Calculations on a-SiBOxNy (Si:B = 79:21, O:N = 80:20) with r2SCAN+rVV10 (remark: a learned potential made the glass; the cells have voids) yield an average Z*(B) of 2.18 e, an average Z*(N) of -1.95 e, an average Z*(O) of -1.66 e and an average Z*(Si) of 3.19 e. Calculations on VNb2Zr2N5 (P3m1) (lattice fixed to that of Ta2Nb2VN5) with HISS yield a theoretical electronic band gap of 0.00 eV. Calculations on Al3RuSc2 (P63/mmc) with DFT (r2SCAN) yield an average self-force constant of Sc of 93 N/m, an average self-force constant of Ru of 147 N/m and an average self-force constant of Al of 139 N/m. Calculations on Rb2RuBr2F4 (P-1) with DFT (r2SCAN) yield a hull distance of 29 meV atom⁻¹, a cohesion energy of 3.65 eV per atom and a volumetric mass density of 3.97 g/cm3. With r2SCAN+U, we obtain for Ba2MnO6H6 (P21/c) an ω_max of 3736 cm-1, a highest Γ-point LO phonon wavenumber of 3736 cm-1, an average phonon frequency ⟨ω⟩ of 803 cm-1, a Debye temperature from the first moment of the phonon density of states of 1541 K, a largest frequency gap in the phonon band structure of 2729 cm-1 and a vibrational energy at 0 K of 149.4 meV atom⁻¹. With DFT (r2SCAN), we obtain for CrTa2B2 (P4/mbm) a Ta 5d PDOS at EF (states/eV/Ta atom) of 0.18, a Cr 3d PDOS at EF (states/eV/Cr atom) of 0.81 and a B 2p PDOS at EF (states/eV/B atom) of 0.071. With r2SCAN+rVV10, we obtain for ZnCdAsI (R3m) a mean net atomic charge of Cd from Bader analysis of 0.60 e, a mean net atomic charge of Zn from Bader analysis of 0.55 e, a mean net atomic charge of As from Bader analysis of -0.71 e and a mean net atomic charge of I from Bader analysis of -0.44 e. With DFT (r2SCAN), we obtain for MoVB3 (Cmcm) an interband part of Im ε(ω) at a photon energy of 0.5 eV of 89, an interband part of Im ε(ω) at a photon energy of 0.75 eV of 68, an interband part of Im ε(ω) at a photon energy of 1 eV of 50, an interband part of Im ε(ω) at a photon energy of 1.25 eV of 37, an interband part of Im ε(ω) at a photon energy of 1.5 eV of 30 and an interband part of Im ε(ω) at a photon energy of 2 eV of 20. Calculations on RuSr2SbO6 (P21/c) with r2SCAN shifted to the HSE06 gap yield a long-wavelength refractive index of 2.36, an ε_inf of 5.59, a real part of the complex refractive index at 589 nm of 2.60, a Δn(λ → ∞) of 0.046, an optical birefringence at 589 nm of 0.742 and a lowest photon energy with direct absorption coefficient α_dir ≥ 1 μm⁻¹ of 2.01 eV. With DFT (r2SCAN), we obtain for vacancy-ordered double perovskite cesium hexaiodoplatinate(IV) (under biaxial strain of +1.5% in the (111) plane, other dimensions fixed) (remark: doubtful) a hole conductivity effective mass (directional harmonic mean) of 0.983 m_0. With r2SCAN+SOC, we obtain for V4CaO8 (C2/m) a magnetic anisotropy constant K of 0.0052 MJ/m³, a magneto-crystalline anisotropy energy E_MCA of 0.0013 meV per magnetic atom and a spin magnetization of 0.42 T. Calculations on Mn12Ti2P7 (P-6) with DFT (r2SCAN) yield a magnetization M of 0.00 Bohr magnetons per atom. Calculations on PtV3Nb2 (P63/mmc) with DFT (r2SCAN) yield a 450 nm reflectance of 59 %, a 550 nm reflectance of 61 %, a 633 nm reflectance of 60 % and a 650 nm reflectance of 61 %. Calculations on Al5GaZr2 (Pbam) with DFT (r2SCAN) yield an interband part of Im ε(ω) at a photon energy of 3 eV of 17 and an interband part of Im ε(ω) at a photon energy of 5 eV of 15. With DFT (r2SCAN), we obtain for Mn2ZrMgGe2 (P4mm) a maximum spin moment within an atomic sphere of 3.52 Bohr magnetons and an energy of the most stable non-altermagnetic spin configuration with respect to the most stable altermagnetic one of -45 meV per magnetic atom. Calculations on ZnCeLiAs2 (P3m1) with DFT (r2SCAN) yield a hull distance of 16 meV atom⁻¹, a cohesion energy of 3.61 eV per atom and a volumetric mass density of 5.55 g/cm3.